DFT results

According to r2SCAN+D3, amorphous Si18Ge17S65 (remark: a learned potential made the glass) has a formation energy of -0.476 eV/atom.

According to r2SCAN, glassy Ta₂O₅-doped SiO₂ (15.6 mol% Ta₂O₅) (remark: a learned potential made the glass) has a formation energy of -2.913 eV/atom.

At the r2SCAN+D3 level, glassy Ge₂₁Si₁₆Te₆₃ (remark: a learned potential made the glass) shows a formation energy of 0.045 eV/atom.

According to r2SCAN, glassy SiO₂-Y₂O₃ (25.8 mol% Y₂O₃, balance SiO₂) (remark: a learned potential made the glass) has a formation energy of -3.283 eV/atom.

According to r2SCAN, amorphous Ta40Si35Y25 oxynitride with 29% N (remark: a learned potential made the glass) has a formation energy of -2.545 eV/atom.

According to r2SCAN, glassy SiO₂-MgO-Al₂O₃ (35.5 mol% MgO and 7.5 mol% Al₂O₃, balance SiO₂) (remark: a learned potential made the glass) has a formation energy of -2.933 eV/atom.

According to r2SCAN, glassy Ta₀.₃₈Si₀.₃₇Y₀.₂₅OxNy (N/(N+O) = 0.4) (remark: a learned potential made the glass) has a formation energy of -2.307 eV/atom.

According to r2SCAN+D3, amorphous Ge21Si9Se45.5Te24.5 (remark: a learned potential made the glass) has a formation energy of -0.149 eV/atom.